Simulation summary

KBa2HfTaO7 [P4/mmm]; r2SCAN; mean atomic volume 15.3 Å³/atom
Ge5Se4S [C2/m]; r2SCAN; mean atomic volume 21.7 Å³/atom
ZrCoIr [Imma]; r2SCAN; Co spin moment magnitude (with SOC) 1.72 μB; Ir spin moment magnitude (with SOC) 0.20 μB; net spin magnetisation including spin-orbit coupling 1.77 μB per formula unit
MgO [Fm-3m], Al migration by the interstitial mechanism, rock-salt, charge +1; r2SCAN; E_mig for 3D diffusion 1.64 eV
LaY2Rh2 [Cmcm]; r2SCAN; ΔHf -0.68 eV/atom
ZrNi6Al [P4/mmm], -1.5% biaxial strain in the (110) plane; MACE-MPA-0 (machine-learned potential); mean atomic volume 12.1 Å³/atom
Sc11Rh4In9 [Cmmm]; r2SCAN; net spin moment 0.04 μ_B/atom
AgBeAuSiTe4 [I-4], temperature: 300; r2SCAN; lattice contribution to the thermal conductivity at 300 K, maximized over direction (Boltzmann equation, r2SCAN functional) 0.59 W/(m K); Tr(κL)/3 of the isotopically pure material at 300 K (BTE, r2SCAN functional) 0.54 W/(m K); relative weight of four-phonon processes in the scattering of heat-conducting phonons at 300 K (r2SCAN Boltzmann transport) 30.3 %; phonon mean free path at which the normalized cumulative κL reaches 0.5 (BTE with r2SCAN, T = 300 K) 11.4 nm; a-axis lattice thermal conductivity at 300 K (r2SCAN, phonon BTE) 0.59 W/(m K); r2SCAN lattice thermal conductivity κL in the b direction at 300 K from the phonon Boltzmann equation 0.59 W/(m K)
Eu2VO4(CO3) [P-1]; r2SCAN; orbital-resolved DOS at EF for Eu 5d (eV⁻¹ per Eu atom) 0.024; orbital-resolved DOS at EF for Eu 4f (eV⁻¹ per Eu atom) 4.90; orbital-resolved DOS at EF for V 3d (eV⁻¹ per V atom) 0.055; orbital-resolved DOS at EF for C 2p (eV⁻¹ per C atom) 0.009; orbital-resolved DOS at EF for O 2p (eV⁻¹ per O atom) 0.042
SrCu(SO4)2 [P-1]; r2SCAN; average phonon frequency of the Sr atoms 101 1/cm; average phonon frequency of the Cu atoms 188 1/cm; average phonon frequency of the S atoms 681 1/cm; average phonon frequency of the O atoms 511 1/cm
spinel CdCr2Se4 [Fd-3m]; OFR2; ΔHf -0.69 eV/atom
CaCePt2As2 [P-3m1]; r2SCAN; ratio of absorption cross-section to particle volume for a small sphere suspended in water at wavelengths of 400 to 700 nm 18 μm²/μm³; ratio of absorption cross-section to particle volume for a small sphere suspended in water at wavelengths of 700 to 1350 nm 6.6 μm²/μm³
Y2SnTe4 [C2/m]; r2SCAN with spin–orbit coupling (remark: The undoped crystal's own electrons and holes change the coefficient by 10 μV/K or more up to 10¹⁸ per cm³ at 600 K and up to 10¹⁹ at 900 K, and the second set's often at heavier doping and lower temperature too. Those values, of which some even have their sign reversed, hang on the gap, and on giving electrons and holes the same relaxation time. r2SCAN usually makes a gap too narrow. HSE06 gives these bands a gap of 0.77 eV); intrinsic Seebeck coefficient at 300 K -340 μV K⁻¹; intrinsic Seebeck coefficient at 600 K -195 μV K⁻¹; intrinsic Seebeck coefficient at 900 K -142 μV K⁻¹
(0 0 1) MgZr3N4 surface [I4/mmm], MgZrN2 termination above Zr2N2; r2SCAN; WF 2.18 eV
cubic HfRu(110)/tetragonal BaTiO3(110) stack; r2SCAN+rVV10 (remark: this method failed a lab check: work of separation); work of interfacial separation 2.35 J/m²
SmCo4B [P6/mmm]; r2SCAN; DOS(EF) 0.53 per eV per atom